Computed values

We ran DFT-r2SCAN on Pa6UN12 [R-3] and found that its theoretical energy band gap is 1.75 eV.
When NZP-type RbTi2(PO4)3 is calculated with B3LYP, the theoretical energy band gap is 4.58 eV.
We ran DFT-r2SCAN on Zr3Al3N [Fd-3m] and found that its formation enthalpy is -0.94 eV/atom.
When KTlZnF6 [P-31c] is calculated with DFT-r2SCAN, the E_above_hull is 37 meV per atom, the atomization energy per atom is 3.52 eV/atom, the ρ is 4.60 g/cc and the formation enthalpy with spin-orbit coupling is -2.429 eV/atom.
We ran DFT-r2SCAN on the Ta2C/4H-SiC(000-1) contact and found that its interfacial energy σ is 1.34 J/m².
When orthorhombic Ni3Sb is calculated with DFT-r2SCAN, the elastic stiffness constant C11 is 285 GPa, the elastic stiffness constant C12 is 144 GPa, the elastic stiffness constant C13 is 136 GPa, the elastic stiffness constant C22 is 262 GPa, the elastic stiffness constant C23 is 162 GPa and the elastic stiffness constant C33 is 264 GPa.
We ran DFT-r2SCAN on WCrRhIr [Pmmm] and found that its spectral reflectance R(λ) at 450 nm is 63 %, its spectral reflectance R(λ) at 550 nm is 62 %, its spectral reflectance R(λ) at 633 nm is 64 % and its spectral reflectance R(λ) at 650 nm is 64 %.
When Cmc21 SrBi2Ta2O9(100) on Pnma SrHfO3(010) is calculated with r2SCAN+rVV10 with HSE06 band edges, the valence band offset Ev(SrBi2Ta2O9) − Ev(SrHfO3) is 0.35 eV and the conduction band offset Ec(SrBi2Ta2O9) − Ec(SrHfO3) is -1.65 eV.